Calculated properties

Formula	Space group	Functional	Result
intermetallic TiNb₂Al	#131	DFT (r2SCAN)	cell volume V 137.2 Å³; number of formula units Z 2
MgHg₂Zn₂S₅ (magnesium mercury zinc sulfide)	#119	DFT-PBEsol	conventional cell volume 443.9 Å³; number of atoms in the cell 20
AuCuAl₂Te₄ (gold copper aluminum telluride)	#5	DFT-PBEsol	unit cell volume 450.4 Å³; number of atoms in the cell 16; volume per atom 28.15 Å³
ZrV4N5	Immm	DFT (r2SCAN)	unit cell volume (Z = 2) 188.9 Å³
Au2CuSn	P4/mmm	r2SCAN+SOC	volume of the unit cell (Z = 1) 69.24 Å³
RbCo₂As₂ (rubidium cobalt arsenide)	#139	PET-OMat-S (machine-learned potential)	volume of the unit cell 208.9 Å³; number of atoms in the cell 10
Ti₃CrGaGe₃ (titanium chromium gallium germanide)	#162	DFT (r2SCAN)	volume of the unit cell (16 atoms) 247.4 Å³
Ac₂CoInO₆ (actinium cobalt indium oxide)	#12	r2SCAN+U	unit cell volume (Z = 2) 259.6 Å³; volume per atom 12.98 Å³